Computed values

* tetragonal Na2CaThF8 (I-4m2): r²SCAN electric field gradient Vzz at Ca -0.185 ×10²¹ V/m², quadrupole asymmetry parameter for calcium 0.00, Ca quadrupolar coupling magnitude 0.183 MHz, highest ν_NQR(Ca) 0.039 MHz, electric field gradient Vzz at Th -4.45 ×10²¹ V/m², quadrupole asymmetry parameter for thorium 0.00
* monoclinic La8Mg2Zn (C2/m): r²SCAN electric field gradient Vzz at Mg 0.15 ×10²¹ V/m², quadrupole asymmetry parameter for magnesium 0.82, Mg quadrupolar coupling magnitude 0.713 MHz, highest ν_NQR(Mg) 0.194 MHz, electric field gradient Vzz at Zn 0.88 ×10²¹ V/m², quadrupole asymmetry parameter for zinc 0.49
* orthorhombic Y3HfAs4 (Cmmm): r²SCAN electric field gradient Vzz at Hf -2.77 ×10²¹ V/m², quadrupole asymmetry parameter for hafnium 0.94, Hf quadrupolar coupling magnitude 226 MHz, highest ν_NQR(Hf) 43.9 MHz
* tetragonal Rb2NpBr2Cl4 (I4/mmm): r²SCAN+U electric field gradient Vzz at Rb 0.53 ×10²¹ V/m², quadrupole asymmetry parameter for rubidium 0.00, Rb quadrupolar coupling magnitude 1.70 MHz, highest ν_NQR(Rb) 0.851 MHz, electric field gradient Vzz at Br 6.90 ×10²¹ V/m², quadrupole asymmetry parameter for bromine 0.00